{"compound": "orthorhombic W-Pt-Ni compound WPt2Ni", "space_group": "Pmmm, No. 47", "method": "r2SCAN meta-GGA", "formation energy per atom [eV per atom]": -0.22}
{"compound": "Sr5Ag2O8", "space_group": "I4/mmm", "method": "r2SCAN meta-GGA", "average atomic basin volume of silver from Bader analysis [Å3]": 15.1, "average atomic basin volume of strontium from Bader analysis [Å3]": 16.1, "average atomic basin volume of oxygen from Bader analysis [Å3]": 14.3}
{"compound": "orthorhombic AgFeSe2O6", "space_group": "Pna21, No. 33", "method": "r2SCAN+U", "distance to the convex hull [meV atom⁻¹]": 0.0, "theoretical density [g/cm^3]": 4.91}
{"compound": "NbRhIr4", "space_group": "Cmmm", "method": "r2SCAN meta-GGA", "DOS at EF [per eV per atom]": 0.62}
{"compound": "Mg3FeO6", "space_group": "R-3", "method": "r2SCAN+U", "d(log moment)/d(log volume)": 0.27, "bulk modulus [GPa]": 141}
{"compound": "β-Ga2Se3", "system": "iron dopant on a gallium site, site 4a: 0.03 0.25 0.5", "method": "r2SCAN with HSE06 band edges", "FWHM at room temperature of the luminescence from hole capture by a centre of charge -1 [eV]": 0.24}
{"compound": "cubic nickel lead oxide (Ni2PbO4)", "space_group": "Fd-3m, No. 227", "method": "SevenNet-0 (machine-learned potential)", "lowest optical phonon frequency at Γ (imaginary shown as negative) [cm-1]": 92.48}
{"compound": "NaCl-type ScS", "system": "+1.2% strain applied along the [110] axis", "method": "TPSS", "density of electronic states g(E) within roughly 0.2 eV on either side of the Fermi level [states/eV per atom]": 0.520, "⟨vF⟩ [10⁵ m/s]": 7.368}
{"compound": "Cu5Zn4", "space_group": "I4/mmm", "method": "r2SCAN meta-GGA", "bulk resistivity times mean free path along the axis where the product is largest [×10⁻¹⁶ Ω m²]": 7.29}
{"compound": "monoclinic Ca-Au-In-Ga compound CaAuInGa", "space_group": "C2/m, No. 12", "system": "at p = 4.5 GPa", "method": "DFT (PBEsol)", "volume per atom [Å^3/atom]": 19.9}
{"compound": "rhombohedral thallium hafnium iodide (Tl2HfI6)", "space_group": "R-3, No. 148", "method": "r2SCAN+rVV10 shifted to the HSE06 gap", "index of refraction at 589 nm for light polarized perpendicular to the c-axis": 2.58, "refractive index nc at 589 nm": 2.45}
{"compound": "rhombohedral zinc indium aluminum oxide (Zn3InAlO6)", "space_group": "R3m, No. 160", "system": "T = 300 K", "method": "r2SCAN meta-GGA", "median mean free path of heat-carrying phonons [nm]": 130, "thermal-conductivity-weighted median phonon group velocity [km s⁻¹]": 3.0, "τ_median of heat-conducting phonons [ps]": 43}
{"compound": "Ta-Pd compound TaPd2", "system": "(001) slab, ~12 Å thick", "method": "DFT (PBEsol)", "unit-cell parameter a [angstrom]": 3.338, "avg. NN distance rNN [angstrom]": 2.716, "thickness between the outermost atoms [angstrom]": 11.00}
{"compound": "orthorhombic Ti-Fe-Rh-Sn compound Ti3Fe2Rh3Sn3", "space_group": "Imm2, No. 44", "method": "r2SCAN meta-GGA", "volume per atom [Å^3/atom]": 16.2}
{"compound": "orthorhombic tungsten vanadium oxide (WV3O8)", "space_group": "Cmmm, No. 65", "system": "(001) in-plane biaxial strain of +1%", "method": "DFT (PBEsol)", "volume per atom [Å^3/atom]": 10.2}
{"compound": "argutite (GeO2)", "system": "nitrogen dopant on an oxygen site", "method": "HSE06 hybrid DFT", "metastable E(2+/3+) - E_VBM [eV]": 0.54, "metastable E_CBM - E(2+/3+) [eV]": 3.20, "metastable E(+/2+) - E_VBM [eV]": 0.60, "metastable E_CBM - E(+/2+) [eV]": 3.14}
{"compound": "monoclinic strontium platinum arsenide (SrPtAs2)", "space_group": "P2/m, No. 10", "method": "optB88-vdW", "volume per atom [Å^3/atom]": 23.8}
{"compound": "Rh2PtSn4", "space_group": "R-3m", "method": "r2SCAN meta-GGA", "principal component of the electric field gradient at the rhodium site [×10²¹ V/m²]": -7.92, "EFG asymmetry parameter η at the Rh site": 0.00}
{"compound": "amorphous Hf2Si2O5N2", "system": "C on N's site", "method": "HSE06 hybrid DFT", "remark": "this method failed its lab check in oxides; a learned potential made the glass", "standard deviation of the thermodynamic transition level ε(+2/+1) with respect to the VBM, over sites [eV]": 0.37, "standard deviation of the thermodynamic transition level ε(+1/0) with respect to the VBM, over sites [eV]": 0.61, "standard deviation of the thermodynamic transition level ε(0/-1) with respect to the VBM, over sites [eV]": 0.25, "standard deviation of the thermodynamic transition level ε(+2/0) with respect to the VBM, over sites [eV]": 0.44, "standard deviation of the thermodynamic transition level ε(+1/-1) with respect to the VBM, over sites [eV]": 0.27, "standard deviation of the thermodynamic transition level ε(+2/-1) with respect to the VBM, over sites [eV]": 0.26}
{"compound": "monoclinic rhenium phosphide (Re3P4)", "space_group": "C2/m, No. 12", "method": "r2SCAN meta-GGA", "C44 [GPa]": 162, "C55 [GPa]": 174, "C66 [GPa]": 169, "C15 [GPa]": -42.3, "C25 [GPa]": 21.8, "C35 [GPa]": 2.5}
{"compound": "LaRhSiN", "space_group": "P4/nmm", "method": "rMGGAC", "density of electronic states g(E) within roughly 0.2 eV on either side of the Fermi level [states/eV per atom]": 0.326}
{"compound": "triclinic C8H17ClF2N3O2P", "space_group": "P-1, No. 2", "method": "r2SCAN+rVV10", "distance to the convex hull [meV atom⁻¹]": 223, "atomisation energy per atom [eV per atom]": 4.25, "theoretical density [g/cm^3]": 1.53}
{"compound": "Ba7Sr5W4N16", "space_group": "P21", "method": "r2SCAN meta-GGA", "calculated Eg (direct) [eV]": 2.58, "calculated band gap in the presence of spin-orbit coupling [eV]": 2.56}
{"compound": "CsUNbO6", "space_group": "P21/c", "method": "r2SCAN meta-GGA", "compression modulus [GPa]": 34}
{"compound": "Se0.62Te0.22Ge0.16 glass", "method": "r2SCAN+rVV10", "remark": "a learned potential made the glass", "static dielectric constant ε0": 12.6}
{"compound": "B-Ta2O5", "space_group": "C2/c", "system": "at 3 GPa", "method": "DFT (PBEsol)", "lowest optical phonon frequency at Γ (imaginary shown as negative) [cm-1]": 83.00, "average electronic part of the relative permittivity": 5.710, "polarization-averaged long-wavelength refractive index": 2.390, "experiment": "Ta2O5 (phase not stated) at ambient pressure: electronic permittivity = 4.8, refractive index = 2.28 (at 400 nm)"}
{"compound": "cubic barium chromium plutonium oxide (Ba2CrPuO6)", "space_group": "Fm-3m, No. 225", "method": "HSE06 hybrid DFT", "largest absolute integrated magnetization in any Pu atomic sphere [μ_B]": 2.84, "largest absolute integrated magnetization in any Cr atomic sphere [μ_B]": 2.49}
{"compound": "Te0.78Sn0.15Se0.07 glass", "method": "r2SCAN+rVV10", "remark": "a learned potential made the glass", "mass per unit volume [g/cm^3]": 5.80}
{"compound": "luzonite-type In3GaAs4", "space_group": "P-43m", "method": "r2SCAN+SOC", "remark": "The undoped crystal's own electrons and holes change the coefficient by 10 μV/K or more up to 10¹⁸ per cm³ at 300 K, up to 10¹⁹ at 600 K and up to 10¹⁹ at 900 K, and the second set's often at heavier doping and lower temperature too. Those values, of which some even have their sign reversed, hang on the gap, and on giving electrons and holes the same relaxation time. r2SCAN usually makes a gap too narrow. HSE06 gives these bands a gap of 0.48 eV", "σ/τ (undoped, 300 K) [×10¹⁸ per Ω m s]": 0.037, "σ/τ (undoped, 600 K) [×10¹⁸ per Ω m s]": 0.41, "σ/τ (undoped, 900 K) [×10¹⁸ per Ω m s]": 1.1}
{"compound": "Fr2CuVS4", "space_group": "Fddd", "method": "r2SCAN+rVV10", "formation energy per atom [eV per atom]": -1.21}
{"compound": "orthorhombic ZnCu2GeS3Te", "space_group": "Aem2, No. 39", "method": "optPBE-vdW", "remark": "doubtful: it includes the strain energy of another functional's geometry", "energy relative to the Cm ordering [meV atom⁻¹]": 2.440}
{"compound": "monoclinic C6H2N14O4", "space_group": "P21/c, No. 14", "method": "r2SCAN+rVV10", "ΔE(VB1–VB2) [eV]": 0.00}